First-principles data

Formula, Space group, Method, Remark, Result
Pb2YNbO6, "C2/m, No. 12", HSE06 hybrid DFT, -, cell volume V 285.8 Å³; number of atoms in the cell 20; volume per atom 14.29 Å³
ordered RuCo4In2.5Ga0.5, "I4/mmm, No. 139", DFT (PBEsol), -, cell volume V 435.7 Å³; number of atoms in the cell 32; volume per atom 13.62 Å³
Sc3Zn4, I4/mmm, HSE03, -, cell volume V (14 atoms) 259.5 Å³; volume per atom 18.54 Å³
ordered Cs0.5Rb0.5GaO2, "I-4, No. 82", r2SCAN+D4, -, cell volume V (16 atoms) 270.6 Å³
Fe3Pt2PdNi2, "Pmmm, No. 47", SevenNet-0 (machine-learned potential), doubtful: it relaxed to a cell whose proportions differ from the given one's by over 8%, cell volume V 99.53 Å³; number of formula units Z 1; volume per atom 12.44 Å³
Ag3AlGa2O6, C2/m, r2SCAN meta-GGA, -, cell volume V 280.3 Å³; number of formula units Z 2
Sc2TlInSe4, "P2/m, No. 10", DFT-LDA, -, cell volume V 189.6 Å³; number of formula units Z 1
HfZrGe2Se8, C222, DFT (PBEsol), -, cell volume V 651.7 Å³; number of formula units Z 2
CsNbBr6, R-3m, HSE06 hybrid DFT, -, cell volume V (hexagonal axes) 976.1 Å³; number of formula units Z 3
Zr3InN, "Pmmm, No. 47", r2SCAN meta-GGA, -, cell volume V 93.70 Å³; number of formula units Z 1; volume per atom 18.74 Å³
Y2C3N6, "C2/m, No. 12", r2SCAN meta-GGA, -, cell volume V 280.5 Å³; number of atoms in the cell 22
Dy2Rh3Ge5, "Ibam, No. 72", r2SCAN meta-GGA, -, cell volume V 705.2 Å³; number of formula units Z 4
VNbO4, "I-4m2, No. 119", DFT (PBEsol), -, cell volume V 143.4 Å³; number of formula units Z 2
SiGe2, "P-3m1, No. 164", DFT (PBEsol), -, cell volume V (Z = 2) 130.5 Å³
In2AlTeI3, "P21, No. 4", r2SCAN+rVV10, -, cell volume V 538.9 Å³; number of atoms in the cell 14
LiCuTa2O6, "R3, No. 146", SevenNet-l3i5 (machine-learned potential), -, cell volume V (hexagonal axes) 332.8 Å³; number of atoms in the cell 30
K2AuAs, "Cmcm, No. 63", PET-MAD-S 1.6 (machine-learned potential), -, cell volume V 471.2 Å³; number of formula units Z 4
Y3Ru3Ga, "Cmcm, No. 63", r2SCAN meta-GGA, -, cell volume V (Z = 4) 577.9 Å³; volume per atom 20.64 Å³
HfZrAs2, "R-3m, No. 166", r2SCAN meta-GGA, -, cell volume V (hexagonal axes) 240.1 Å³; number of formula units Z 3
BaCaZr2O6, "Pm, No. 6", DFT (PBE), -, cell volume V 148.6 Å³; number of formula units Z 1
Bi3AlSe6, "R3m, No. 160", r2SCAN+D3(BJ), -, cell volume V (hexagonal axes) 809.2 Å³; number of atoms in the cell 30
NdIrInAl3Ga, "Fmmm, No. 69", DFT (PBEsol), not the ground state, cell volume V (56 atoms) 1067 Å³
InGa2B2As5, "I-4m2, No. 119", PBE+D3(BJ), -, cell volume V 398.9 Å³; number of atoms in the cell 20
ordered Ba0.4Ca0.6O, "R-3m, No. 166", r2SCAN meta-GGA, -, "cell volume V (hexagonal axes, 30 atoms) 496.2 Å³; volume per atom 16.54 Å³"
Ga8BiAs7, F-43m, HSE06 hybrid DFT, -, cell volume V (Z = 4) 1534 Å³; volume per atom 23.97 Å³
VAsO4F, "C2/c, No. 15", PBE+U, -, cell volume V 371.0 Å³; number of atoms in the cell 28; volume per atom 13.25 Å³
AgZn2GaO4, "I-42m, No. 121", MS1, -, cell volume V 205.8 Å³; number of atoms in the cell 16
norsethite BaMg(CO3)2, "R-3m, No. 166", r2SCAN+rVV10, -, "cell volume V (hexagonal axes, 30 atoms) 357.9 Å³"
SrSn2As2, "R-3m, No. 166", DFT (PBEsol), -, "cell volume V (hexagonal axes, Z = 3) 406.5 Å³; volume per atom 27.10 Å³"
SrAcClF4, "R3m, No. 160", r2SCAN+rVV10, -, "cell volume V (hexagonal axes, 21 atoms) 369.2 Å³"
Pb6CdSnS8, "P2/m, No. 10", SevenNet-0 (machine-learned potential), -, cell volume V (Z = 1) 416.6 Å³
LaBiIn2O6, "Pmn21, No. 31", r2SCAN meta-GGA, -, cell volume V (Z = 2) 278.9 Å³; volume per atom 13.95 Å³